Calculated properties

- monoclinic AgBiNi3Sb2 (Cm): DFT-PBEsol conventional cell volume 247.9 Å³, number of atoms in the cell 14
- hexagonal B5Ru2W (P-6m2): DFT (r2SCAN) conventional cell volume (8 atoms) 75.28 Å³
- rhombohedral AsI3 (R-3): DFT (LDA) conventional cell volume (hexagonal axes, Z = 6) 841.6 Å³, volume per atom 35.07 Å³
- tetragonal Cr4Fe8Y (I4/mmm): DFT-PBEsol conventional cell volume (26 atoms) 307.6 Å³, volume per atom 11.83 Å³
- triclinic BaF6Ru (P-1): DFT (r2SCAN) conventional cell volume (8 atoms) 113.8 Å³
- TiNbCo5Ni (Pmm2): PET-OMat-S (machine-learned potential) conventional cell volume 94.56 Å³, number of atoms in the cell 8
- AuAgSn (P4/nmm): vdW-DF-C09 conventional cell volume (Z = 2) 121.2 Å³, volume per atom 20.19 Å³
- monoclinic FeMn3Nb8O24 (P2): r²SCAN+U conventional cell volume (Z = 1) 422.6 Å³, volume per atom 11.74 Å³
- Tl2Te5 (C2/m): r²SCAN+rVV10 conventional cell volume 489.4 Å³, number of atoms in the cell 14
- trigonal Hg2MgTe3 (P-3m1): r²SCAN+rVV10 conventional cell volume 164.2 Å³, number of atoms in the cell 6
- tetragonal Cu2Ga12LaSr (I4/mmm): DFT (r2SCAN) conventional cell volume (Z = 2) 599.5 Å³, volume per atom 18.73 Å³
- tetragonal STl (I4/mcm): DFT (r2SCAN) conventional cell volume (16 atoms) 427.7 Å³, volume per atom 26.73 Å³
- cubic GdZn3 (Pm-3m): DFT (r2SCAN) conventional cell volume (4 atoms) 77.60 Å³, volume per atom 19.40 Å³
- InPTe (C2/m): MACE-MPA-0+D3(BJ) (machine-learned potential) conventional cell volume 347.8 Å³, number of atoms in the cell 12
- rhombohedral AlAs2B (R3m): DFT-PBEsol conventional cell volume (hexagonal axes) 218.0 Å³, number of atoms in the cell 12
- triclinic In15S48SbSc16 (P1): HSE06+D3 conventional cell volume (80 atoms) 1782 Å³